Computed values

r²SCAN predicts that Bi$_3$SbGe$_2$O$_{10}$ (P1, No. 1) has a maximum zone-centre vibrational frequency of the computational cell of 859.8 cm⁻¹ and an energy relative to the composition-weighted average of Bi$_2$GeO$_5$ and Sb$_2$GeO$_5$ in their Cmc21 forms of 3.250 meV per atom.
r²SCAN predicts that crystalline Hf on amorphous HfO2 (remark: a learned potential made the glass; this method failed its lab check) has an effective metal work function of 3.593 eV.